First-principles data

Task: estimate the DFT (LDA) result for 1T-NiTe2 (P-3m1).
Answer: unit cell volume 65.43 Å³ and number of atoms in the cell 3

Q: What does DFT (r2SCAN) give for alpha-PbO2 (Pbcn)?
A: The conventional cell volume is 165.3 Å³, the number of formula units Z is 4 and the volume per atom is 13.77 Å³.

Q: What does vdW-DF-cx give for CsRbH2Cl4 (No. 97)?
A: The unit cell volume is 442.8 Å³, the number of formula units Z is 2 and the volume per atom is 27.67 Å³.

Task: estimate the DFT-PBEsol result for monoclinic hafnium oxide.
Answer: unit-cell volume (12 atoms) 135.4 Å³ and volume per atom 11.28 Å³

Task: estimate the HSE06+D3 result for PdIBr (No. 31).
Answer: volume of the unit cell (Z = 2) 177.5 Å³ and volume per atom 29.59 Å³

Q: What does DFT (r2SCAN) give for Lu8O11 (No. 9)?
A: The cell volume (Z = 4) is 1114 Å³ and the volume per atom is 14.66 Å³.

Task: estimate the DFT-PBEsol result for NiCu (No. 62).
Answer: cell volume V 172.4 Å³ and number of atoms in the cell 16

Task: estimate the DFT-PBEsol result for Sr2CaB2O6 (No. 12).
Answer: volume of the conventional unit cell (Z = 2) 271.5 Å³

Q: What does PET-OMat-S (machine-learned potential) give for Pd4Ag3 (No. 139)?
A: The unit cell volume is 227.8 Å³ and the number of formula units Z is 2.

Q: What does DFT-PBEsol give for Ta3Co5 (Cmmm)?
A: The cell volume V is 203.6 Å³ and the number of atoms in the cell is 16.

Q: What does DFT (r2SCAN) give for Hf3Ni2IrH3 (No. 15)?
A: The unit-cell volume (Z = 4) is 419.8 Å³.

Task: estimate the r2SCAN+rVV10 result for AgHgSBr (Pmma).
Answer: conventional cell volume (16 atoms) 417.0 Å³

Task: estimate the rev-vdW-DF2 result for Cu3Au-type MnPt3.
Answer: unit cell volume (Z = 1) 59.47 Å³ and volume per atom 14.87 Å³

Task: estimate the DFT (r2SCAN) result for Ta2NbAl9 (No. 12).
Answer: unit-cell volume 375.6 Å³, number of atoms in the cell 24 and volume per atom 15.65 Å³

Q: What does EAM (force field) give for FeCoPdNi (No. 47)?
A: The cell volume (Z = 1) is 49.25 Å³ and the volume per atom is 12.31 Å³.

Task: estimate the SCAN+rVV10 result for PbZrSe3 (No. 221).
Answer: unit cell volume 140.4 Å³ and number of formula units Z 1

Q: What does DFT (r2SCAN) give for YbTiGe (No. 129)?
A: The conventional cell volume is 126.4 Å³ and the number of formula units Z is 2.

Q: What does DFT (r2SCAN) give for Na6MnCl8 (No. 225)?
A: The unit cell volume (Z = 4) is 1391 Å³.

Task: estimate the r2SCAN+rVV10 result for AgCd2GaTe4 (No. 121).
Answer: cell volume V (16 atoms) 517.4 Å³ and volume per atom 32.34 Å³

Task: estimate the r2SCAN+U result for CsCuMgF6 (No. 8).
Answer: cell volume 1060 Å³, number of atoms in the cell 72 and volume per atom 14.72 Å³

Q: What does DFT (r2SCAN) give for AgCu3Ni2Sn2 (No. 12)?
A: The unit cell volume (16 atoms) is 228.1 Å³.

Q: What does DFT (r2SCAN) give for Ti4MoCo3 (P4/mmm)?
A: The unit cell volume (8 atoms) is 108.8 Å³.

Q: What does rVV10 give for Te2P2S (No. 166)?
A: The unit cell volume (hexagonal axes, 15 atoms) is 366.3 Å³ and the volume per atom is 24.42 Å³.

Task: estimate the hybrid DFT (HSE06) result for W3In (No. 123).
Answer: unit cell volume 68.27 Å³ and number of formula units Z 1